Computed values

r2SCAN+rVV10 run on α-tetraphosphorus tetrasulfide finished: unit-cell volume (Z = 4) = 741.8 Å³
TM run on WCr2 (Fmmm, #69) finished: conventional cell volume = 154.3 Å³, number of atoms in the cell = 12
MACE-MPA-0 (machine-learned potential) run on Ba2TiSnS6 (Fm-3m, #225) finished: unit cell volume = 960.7 Å³, number of atoms in the cell = 40, volume per atom = 24.02 Å³
DFT (PBE) run on YCo3AlSi (P63/mmc, #194) finished: conventional cell volume (Z = 2) = 169.7 Å³
r2SCAN meta-GGA run on CrPd4Pt (Pmmm, #47) finished: volume of the unit cell = 88.80 Å³, number of atoms in the cell = 6
DFT-LDA run on Hf2CB (I41/amd, #141) finished: unit cell volume (16 atoms) = 202.6 Å³
HSE06 hybrid DFT run on Cu2ZnTiS2Se2 (Fmm2) finished: cell volume = 662.7 Å³, number of formula units Z = 4
PET-OMAD-S (machine-learned potential) run on Hf3Ta2N5 (C2/m) finished: unit cell volume (Z = 2) = 219.5 Å³
PET-OMat-S (machine-learned potential) run on InAl2GaAs2P2 (Pmm2, #25) finished: volume of the unit cell = 187.7 Å³, number of formula units Z = 1
SevenNet-0 (machine-learned potential) run on Ag6AsNO8 (P23, #195) finished: volume of the conventional unit cell (Z = 1) = 231.1 Å³
DFT-LDA run on SnGe (P63/mmc, #194) finished: unit cell volume = 91.90 Å³, number of formula units Z = 2, volume per atom = 22.98 Å³
PBEsol+D3(BJ) run on Mg3ZnO4 (Pm-3m) finished: volume of the conventional unit cell = 74.67 Å³, number of formula units Z = 1
r2SCAN meta-GGA run on Mg4ZnIn5 (P-1, #2) finished: cell volume = 222.8 Å³, number of formula units Z = 1
r2SCAN meta-GGA run on KTlF4 (P21/m) finished: cell volume = 166.0 Å³, number of formula units Z = 2
r2SCAN meta-GGA run on K2PbF6 (P-3m1) finished: conventional cell volume = 143.2 Å³, number of atoms in the cell = 9
r2SCAN meta-GGA run on SiGe8C (R3m) finished: unit cell volume (hexagonal axes, Z = 3) = 612.5 Å³
DFT (PBEsol) run on ZnCd3As4O14 (C2, #5) finished: unit cell volume = 579.1 Å³, number of formula units Z = 2, volume per atom = 13.16 Å³
PET-OMat-S (machine-learned potential) run on Ru2PtNi (P3m1, #156) finished: unit cell volume (4 atoms) = 54.58 Å³
DFT-LDA run on C4H8N10O8 (P-1) finished: unit cell volume = 270.0 Å³, number of formula units Z = 1
MACE-MPA-0 (machine-learned potential) run on LiAg4Cl5 (P-1, #2) finished: unit cell volume (10 atoms) = 213.8 Å³
PET-OMat-S (machine-learned potential) run on Cd2Zn3S2Se3 (Imm2, #44) finished: volume of the conventional unit cell = 490.1 Å³, number of formula units Z = 2
DFT (PBEsol) run on ZrNH (P42/mmc, #131) finished: volume of the conventional unit cell (Z = 2) = 61.58 Å³
r2SCAN meta-GGA run on ZnAl2TiN4 (Pmn21, #31) finished: volume of the unit cell (Z = 2) = 178.9 Å³, volume per atom = 11.18 Å³
WC run on W2CrMoO12 (Pmm2, #25) finished: conventional cell volume = 218.5 Å³, number of formula units Z = 1
LAK run on MgTaIr2 (Fm-3m, #225) finished: unit-cell volume = 253.3 Å³, number of formula units Z = 4
r2SCAN meta-GGA run on KZn4SbO7 (P63mc, #186) finished: cell volume V = 324.5 Å³, number of atoms in the cell = 26
PET-OMat-S (machine-learned potential) run on Cd3HgTe4 (P-43m, #215) finished: unit cell volume = 292.2 Å³, number of formula units Z = 1, volume per atom = 36.53 Å³
DFT (PBE) run on Rb2AuAs (Cmcm, #63) finished: unit-cell volume (Z = 4) = 552.6 Å³, volume per atom = 34.54 Å³
DFT (PBEsol) run on KLi2SbSe3S (Cm, #8) finished: unit cell volume (16 atoms) = 412.2 Å³, volume per atom = 25.76 Å³
r2SCAN+U+rVV10 run on Na2Cu(SO4)2·6H2O (P21/c, #14) finished: unit cell volume (Z = 2) = 580.9 Å³
r2SCAN meta-GGA run on Ta4OsIr2Pd (P4/mmm, #123) finished: unit cell volume (8 atoms) = 127.2 Å³, volume per atom = 15.90 Å³
SevenNet-l3i5 (machine-learned potential) run on Ag5CuSn6 (P-3m1, #164) finished: unit-cell volume (Z = 1) = 278.5 Å³